Compound; Space group; Method; Result
AgCo₂Te₄; Fd-3m; DFT-r2SCAN; "interband imaginary permittivity ε″ at 0.5 eV 1.6; interband imaginary permittivity ε″ at 0.75 eV 28; interband imaginary permittivity ε″ at 1 eV 22; interband imaginary permittivity ε″ at 1.25 eV 14; interband imaginary permittivity ε″ at 1.5 eV 17; interband imaginary permittivity ε″ at 2 eV 14"
Y₃ScS₄; Cmmm; DFT-r2SCAN; "interband imaginary permittivity ε″ at 3 eV 1.2; interband imaginary permittivity ε″ at 5 eV 3.5"
V₄Mo₃Pd; P4/mmm; DFT-r2SCAN; "interband imaginary permittivity ε″ at 0.5 eV 97; interband imaginary permittivity ε″ at 0.75 eV 92; interband imaginary permittivity ε″ at 1 eV 111; interband imaginary permittivity ε″ at 1.25 eV 58; interband imaginary permittivity ε″ at 1.5 eV 48; interband imaginary permittivity ε″ at 2 eV 29"
CoRh₃; P-6m2; DFT-r2SCAN; "interband imaginary permittivity ε″ at 0.5 eV 146; interband imaginary permittivity ε″ at 0.75 eV 100; interband imaginary permittivity ε″ at 1 eV 75; interband imaginary permittivity ε″ at 1.25 eV 67; interband imaginary permittivity ε″ at 1.5 eV 48; interband imaginary permittivity ε″ at 2 eV 37"